DFT results

ScIn₂Al₂As₅ (space group R3m) was studied in r²SCAN, where its cell volume (hexagonal axes, Z = 6) equals 1568 Å³.
Ca₂BiVO₆ (space group Cmc2₁) was studied in HSEsol, where its cell volume (40 atoms) equals 573.2 Å³.
Within r²SCAN, MgHgZn₃S₅ (space group Imm2) is found to have a cell volume of 426.8 Å³ and a number of atoms in the cell of 20.
Within GGA-PBE, BaMnF4 (space group Cmc21) is found to have a cell volume of 396.5 Å³ and a number of atoms in the cell of 24.
Li8Cd4Sn3Pd (space group Pm-3m) was studied in GGA-PBEsol, where its cell volume equals 274.2 Å³, its number of formula units Z equals 1 and its volume per atom equals 17.14 Å³.
Mg₂CoF₆ (space group P4₂/mnm) was studied in r2SCAN+U, where its cell volume (18 atoms) equals 200.5 Å³ and its volume per atom equals 11.14 Å³.
Within GGA-PBEsol, In3GaAl2N6 (space group Cm) is found to have a cell volume of 313.5 Å³ and a number of formula units Z of 2.
Ba₃Fe₂O₅Te (space group P4/mmm) was studied in r²SCAN, where its cell volume equals 196.8 Å³, its number of atoms in the cell equals 11 and its volume per atom equals 17.89 Å³.
Ga₂Al₂BN₅ (space group Imm2) was studied in MACE-MPA-0 (machine-learned potential), where its cell volume (20 atoms) equals 199.5 Å³ and its volume per atom equals 9.974 Å³.
Within GGA-PBE, W2IrCu (space group Pmm2) is found to have a cell volume (Z = 1) of 58.71 Å³.
Within GGA-PBEsol, ZrRu₃N₄ (space group Cmmm) is found to have a cell volume (16 atoms) of 160.1 Å³.
CsAlTiO4 (space group R-3m) was studied in r²SCAN, where its cell volume (hexagonal axes) equals 835.0 Å³ and its number of formula units Z equals 6.
MgZn₅S₃Se₃ (space group P3m1) was studied in HSE, where its cell volume equals 264.3 Å³ and its number of formula units Z equals 1.
Ni2Mn3Fe(PO4)6 (space group P1) was studied in r2SCAN+U, where its cell volume equals 417.6 Å³ and its number of atoms in the cell equals 36.
In4AsPSb2 (space group I-4) was studied in PBE0+SOC, where its cell volume equals 490.6 Å³ and its number of formula units Z equals 2.
Within r²SCAN, CsNa2Bi (space group R-3m) is found to have a cell volume (hexagonal axes) of 491.4 Å³ and a number of formula units Z of 3.
Within PET-OMat-S (machine-learned potential), Ta4Ga3Al (space group Pmm2) is found to have a cell volume of 132.7 Å³ and a number of formula units Z of 1.
BeCd₃Te₄ (space group P-43m) was studied in HSE, where its cell volume (8 atoms) equals 253.0 Å³.
Within r²SCAN, Eu₂Tl₃In (space group P3m1) is found to have a cell volume of 177.3 Å³ and a number of atoms in the cell of 6.
Mn₂Ni₃Cu (space group P4/mmm) was studied in BEEF-vdW, where its cell volume equals 70.65 Å³ and its number of formula units Z equals 1.
Within r²SCAN, CaCu₅ (space group P6/mmm) is found to have a cell volume (Z = 1) of 88.84 Å³.
Ge₂BiSb₃Te₈ (space group Cm) was studied in GGA-PBEsol, where its cell volume (28 atoms) equals 821.7 Å³.
Within r²SCAN, corundum-type Mg₄Nb₂O₉ is found to have a cell volume of 321.6 Å³, a number of formula units Z of 2 and a volume per atom of 10.72 Å³.
HfVB₄ (space group Immm) was studied in r²SCAN, where its cell volume equals 107.5 Å³ and its number of formula units Z equals 2.